Calculated properties

r²SCAN run on Os2ReO6 [#14] finished: net magnetic moment = 0.00 μB/formula unit
r²SCAN run on BaSr2CaPd [P4/mmm] finished: net moment = 0.48 μB/formula unit